Calculated properties

titanium chromium boride (TiCr3B8) in R3m by r2SCAN, under hydrostatic pressure => hydrostatic bulk modulus 242 GPa